PET-MAD-S 1.6 (machine-learned potential) gives the sodium lithium strontium telluride NaLi3Sr2Te4 (space group Cm) a formation energy of -1.5 eV/atom.

HSE06 predicts that Sr2LaCu3O7 (space group Pmmm) has a computed band gap of 0.0 eV.